r²SCAN+rVV10 predicts that cubic MgTe2(100) grown on orthorhombic GeAsSe(001) has a work of separation W_sep of 0.259 J m⁻², a smallest cross-interface atomic separation of 3.36 Å and an interfacial dipole shift of 0.0716 eV.

r²SCAN+rVV10 gives α-Al(111) grown on cubic TbHg(110) a work of separation W_sep of 1.97 J m⁻², a smallest cross-interface atomic separation of 2.73 Å and a contact potential of 0.344 eV.

r²SCAN+rVV10 predicts that orthorhombic PtGe(001) grown on cubic ZrOS(100) (remark: this method failed a lab check: work of separation) has a work of separation W_sep of 1.66 J m⁻².

r²SCAN+rVV10 predicts that orthorhombic YSi(111) grown on tetragonal ZnF2(110) (remark: this method failed a lab check: work of separation) has a work of separation W_sep of 1.45 J m⁻².

r²SCAN+rVV10 gives cubic HfB12(111) grown on trigonal CaMg2N2(0001) (remark: this method failed a lab check: work of separation) a work of separation W_sep of 2.28 J m⁻².

r²SCAN+rVV10 gives a Zn(0001)/rock salt-structured NaCl(001) stack (remark: this method failed a lab check: a work of adhesion's change between two substrates) a work of separation W_sep of 0.29 J m⁻², an adhesion work (no more than twice the surface energy of the metal) of 0.29 J m⁻² and a wetting angle θ of 120 deg.

r²SCAN+rVV10 gives α-Ta(110) grown on β-BaCu4S3(021) (remark: this method failed a lab check: work of separation) a work of separation W_sep of 2.97 J m⁻².

r²SCAN+rVV10 predicts that tetragonal ZnF2(110) grown on tetragonal HgCdTe2(100) [zincblende (110)], lattice match 3 has a work of separation W_sep of 0.658 J m⁻², a smallest cross-interface atomic separation of 2.29 Å and an interfacial dipole shift of 1.11 eV.

r²SCAN+rVV10 predicts that corundum-type Mg4Nb2O9(0001) grown on tetragonal BiOF(001) has a work of separation W_sep of 0.767 J m⁻², a smallest cross-interface atomic separation of 1.91 Å and an interfacial dipole shift of 0.343 eV.

r²SCAN+rVV10 predicts that Co(0001) on ZrSiO4(101) (zircon structure) (remark: this method failed a lab check: a work of adhesion's change between two substrates) has a work of separation W_sep of 1.34 J m⁻², an adhesion work (no more than twice the surface energy of the metal) of 1.34 J m⁻² and a wetting angle θ of 118 deg.

r²SCAN+rVV10 gives cubic GaSb(110) grown on cubic Bi4Si3O12(110) a work of separation W_sep of 0.45 J m⁻², a smallest cross-interface atomic separation of 1.84 Å and an interfacial dipole shift of 0.24 eV.

r²SCAN+rVV10 gives cubic Mo3Si(100) grown on orthorhombic GeS(001) (remark: this method failed a lab check: work of separation) a work of separation W_sep of 2.41 J m⁻².